Computed values

C24H16F4I2N2 (P-1) | rVV10 (remark: doubtful) | conduction-band effective mass 5.52 m_e
Pb2MnPuO6 (C2/m) | r2SCAN+U | conduction-band effective mass 6.20 m_e
Zn3HgS2Se2 (Amm2) | GGA-PBEsol | conduction-band effective mass 0.08 m_e
Rb3BrF2 (Immm) | r2SCAN+rVV10 | conduction-band effective mass 0.46 m_e
Pu2CrK3Te6 (C2/m) | r2SCAN+rVV10 | conduction-band effective mass 3.70 m_e
TaScN2O (P4mm), external pressure of 10 GPa | HSE12s+SOC | conduction-band effective mass 0.28 m_e
AlInTl2F6 (R-3) | r²SCAN | conduction-band effective mass 0.58 m_e
TlOsCl6 (R-3m) | GGA-PBEsol (remark: doubtful) | conduction-band effective mass 1.45 m_e
Be4CdSe2Te3 (R3m) | SG4 | conduction-band effective mass 0.19 m_e
Y2SnTe4 (Cm), at 0.5 GPa | TASK (remark: doubtful) | conduction-band effective mass 0.43 m_e
TiAuF6 (C2/m) | r2SCAN+U+rVV10 | conduction-band effective mass 17.00 m_e
BeMg2Se3 (Cc) | HSEsol+SOC | conduction-band effective mass 0.38 m_e